First-principles data

Within r²SCAN, In3PaF8 [Pm-3m] is found to have a mean electron effective mass of 2.40 m_e.
Within r2SCAN+rVV10, Pu2H2Br3Cl [P3m1] is found to have a mean electron effective mass of 22.00 m_e.
Cs2CuFe3F12 [P-1] was studied in r2SCAN+U, where its mean electron effective mass equals 11.00 m_e.
Within r²SCAN, CuAuSeS3 [P2_1/m] is found to have a mean electron effective mass of 0.80 m_e.
Within r2SCAN+rVV10, Rb2Pm2HfTe6 [C2/m] is found to have a mean electron effective mass of 0.62 m_e.
C16H12Br2CuN8 [P-1] was studied in r2SCAN+rVV10, where its mean electron effective mass equals 8.00 m_e.
Mg4ZnO5 [I4/mmm] was studied in PBEsol, where its mean electron effective mass equals 0.34 m_e.
Ca2Ge4Se3S3 [P2/m] was studied in HISS, where its mean electron effective mass equals 0.25 m_e.
NpGeBr6 [C2/m] was studied in r2SCAN+rVV10, where its mean electron effective mass equals 7.30 m_e.
C10H12ClN3O3S [Cc] was studied in r2SCAN+rVV10, where its mean electron effective mass equals 9.80 m_e.
Within r²SCAN, Cs2Te2O5 [Pbca] is found to have a mean electron effective mass of 0.67 m_e.
BaAg6O4 [Pnna] was studied in r²SCAN, where its mean electron effective mass equals 1.20 m_e.
Ba3Si2As4 [C2/c] was studied in r2SCAN+rVV10, where its mean electron effective mass equals 0.31 m_e.
Ca5NpN5 [C2/m] was studied in r²SCAN, where its mean electron effective mass equals 5.60 m_e.
Within r2SCAN+rVV10, Ba2GaAsTe5 [Pnma] is found to have a mean electron effective mass of 0.38 m_e.
Pb4CdS5 [I4] was studied in HSE06, where its mean electron effective mass equals 0.23 m_e.